compound  symmetry  method  mixing energy relative to CdIn2O4 and MgIn2O4 in the Fd-3m structure [meV/atom]
In4CdMgO8  No. 216  r2SCAN+rVV10  9.471